{"formula": "ZnGe₀.₇₅Si₀.₂₅N₂", "sg": "Pna2₁, orthorhombic", "case": "random substitutional alloy", "xc": "r2SCAN", "mixing energy [meV/atom]": 4.8, "interaction parameter [eV per shared site]": 0.103, "density [g/cm³]": 5.81, "volume above Vegard's law [%]": 0.0}
{"formula": "CaV0.125Zr0.875O3", "sg": "Pnma", "case": "random alloy", "xc": "r²SCAN+U", "mixing energy [meV/atom]": 11.7, "interaction parameter [eV per shared site]": 0.534, "density [g/cm³]": 4.58, "volume above Vegard's law [%]": 0.2}
{"formula": "CaTi₀.₆₂₅V₀.₃₇₅O₃", "sg": "Pnma, orthorhombic", "case": "random substitutional alloy", "xc": "r²SCAN+U", "mixing energy [meV/atom]": 1.9, "interaction parameter [eV per shared site]": 0.041, "density [g/cm³]": 4.12, "volume above Vegard's law [%]": 0.2}
{"formula": "V₃SeTe₃", "sg": "C2/m, monoclinic", "case": "random substitutional alloy", "xc": "r2SCAN", "mixing energy [meV/atom]": 21.6, "interaction parameter [eV per shared site]": 0.201, "density [g/cm³]": 6.30, "volume above Vegard's law [%]": -0.1}